Calculated properties

Ti5Cr5La8Ca2O30 [P-1] | r2SCAN+U | total magnetic moment 0.00 μB per formula unit
Mn4SiC2As [P-6m2] | DFT (PBEsol) (remark: not the ground state) | total magnetization per formula unit 6.69 Bohr magnetons
MnPaSi2 [Cmcm] | r2SCAN meta-GGA | magnetic moment 0.00 μB/formula unit
OsGdB2 [Pnma] | DFT (PBE) | magnetic moment per formula unit 6.81 μB
Ni2La3B2N3 [I4/mmm] | r2SCAN+rVV10 | total spin moment 0.00 μB per formula unit
NiGeO3 [R3c] | r2SCAN50 (remark: not the ground state) | total magnetic moment per formula unit 2.0 μB
Sr2IrRuFe2Ge4 [C222] | LDA+SOC (remark: another spin order may be lower) | magnetic moment 1.64 μB per formula unit
Zr6RuSn2 [P-62m] | r2SCAN meta-GGA | net moment per formula unit 0.00 μB
sodium cyanate (NaOCN) [P2_12_12_1] | DFT (PBE) | net magnetic moment 0.00 μB per formula unit
HfRh [Pm-3m] | OFR2 | magnetic moment 0.00 μB per formula unit
CsGeF3 [R3m] | r2SCAN+rVV10 | total magnetic moment 0.00 μB per formula unit
Li2NaF3 [Cmc2_1] | r2SCAN meta-GGA | magnetic moment per formula unit 0.00 μB